[PET-OMat-S (machine-learned potential)] Ta-Ti-Co compound Ta₃TiCo₁₂ (Immm): unit-cell volume (Z = 2) = 386.4 Å³
[DFT-PBEsol] Sr2AuN (R-3m): cell volume (hexagonal axes, 12 atoms) = 280.0 Å³